Calculated properties

| Compound | Space group | Case | Method | Remark | Formation energy [eV/atom] | experiment |
|---|---|---|---|---|---|---|
| MnPtNi$_6$ | P4/mmm | 1/1 superlattice | GGA-PBEsol | - | -0.06 | - |
| Fr$_2$HfS$_3$ | Cmcm | - | r2SCAN+rVV10 | - | -1.74 | - |
| chalcopyrite CuAlSe$_2$ | - | - | revTPSS | - | -0.56 | - |
| BaSr$_2$O$_3$ | P$\bar{3}$m1 | - | r²SCAN | - | -2.88 | - |
| KCaNb$_2$O$_6$F | Imma | - | r²SCAN | - | -3.11 | - |
| ordered Sn$_{0.2}$Ge$_{0.8}$S$_{0.2}$Se$_{0.8}$ | R3m | - | WC | doubtful: it includes the strain energy of another functional's geometry | -0.34 | - |
| BaAg$_2$CuF$_8$ | I$\bar{4}$ | - | r²SCAN | - | -2.10 | - |
| Rb$_3$Nb$_2$AsSe$_{11}$ | Cc | - | PBE+D3 | - | -0.72 | - |
| YAlWS$_6$ | P312 | - | r²SCAN | - | -1.12 | - |
| ordered InSb$_{0.2}$As$_{0.8}$ | I4/mmm | - | LDA | - | -0.05 | - |
| ZnGeN$_2$ | Pna2$_1$ | - | r²SCAN | - | -0.32 | - |
| Pb$_3$Te$_4$ | R$\bar{3}$m | - | r2SCAN+rVV10 | - | -0.29 | - |
| Ba$_2$SrIn | P4mm | - | r²SCAN | - | -0.27 | - |
| Na3TiF6 | P21/c | - | r2SCAN+U | - | -3.31 | - |
| La$_6$TcCo | P$\bar{3}$1m | - | r2SCAN+rVV10 | - | -0.01 | - |
| CaMg4Pt2 | P42/mnm | - | r²SCAN | - | -0.68 | - |
| CsPaS3 | Pm-3m | - | r2SCAN+rVV10 | - | -1.85 | - |
| C14H10ClN3Pd | C2/c | - | r2SCAN+rVV10 | - | -0.01 | - |
| Sc$_6$FeZn$_5$ | Immm | - | HSE | doubtful: it includes the strain energy of another functional's geometry | -0.27 | - |
| SnHg$_2$ZnTe$_4$ | R3m | - | r²SCAN | - | -0.17 | - |
| NiAsS | Pca2$_1$ | - | LDA | doubtful: it includes the strain energy of another functional's geometry | -0.45 | - |
| Hg$_2$Ga$_2$Br$_7$ | Cm | - | r2SCAN+rVV10 | - | -0.68 | - |
| CuGaSe$_2$ | I$\bar{4}$2m | - | PET-MAD-S 1.6 (machine-learned potential) | - | -0.46 | CuGaSe2 (I-42d): formation enthalpy -316.6 kJ/mol |
| Sr2ZnPBi | P21/m | - | r2SCAN+D3(BJ) | doubtful: it includes the strain energy of another functional's geometry | -0.99 | - |